Calculated properties

According to r2SCAN, YScSn (P4/nmm) has a volume of the unit cell of 159.0 Å³, a number of atoms in the cell of 6 and a volume per atom of 26.50 Å³.